Computed values

r2SCAN predicts that CsNp(PO4)2 [#147] has a net magnetic moment of 2.00 μB per formula unit.

r2SCAN+SOC predicts that LaFeF6 [#225] (remark: other calculations of this phase find no net moment) has a total magnetic moment per formula unit of 5.00 μB.

r2SCAN predicts that La3Ir3O11 [Pn-3] has a total magnetic moment of 0.5 μB/formula unit.

r2SCAN+U predicts that Rb2LiMoF6 [Fm-3m] (remark: the magnetic order is undecided) has a total magnetic moment of 0.00 μB/formula unit.

r2SCAN predicts that ScMgB [#166] has a net moment per formula unit of 0.37 μB.

revPBE predicts that FeAlN2O8 [C2] (remark: another spin order may be lower) has a total magnetic moment per formula unit of 5.00 μB.

r2SCAN+rVV10 gives NaGaH4 [#63] a magnetic moment of 0.00 μB/formula unit.

PBEsol predicts that LiBiZnO2(SO4) [#62] has a total magnetic moment of 0.00 μB per formula unit.

r2SCAN predicts that BaCrMoTe4 [#1] (remark: the magnetic order is undecided) has a net magnetic moment of 2.85 μB per formula unit.

r2SCAN predicts that Cs2GaAlSe4 [#15] has a total magnetic moment per formula unit of 0.00 Bohr magnetons.

r2SCAN predicts that YPd5Cd2 [I4/mmm] has a magnetic moment of 0.00 μB/formula unit.

PBEsol predicts that Li4RuH5 [#87] has a total spin moment per formula unit of 0.00 μB.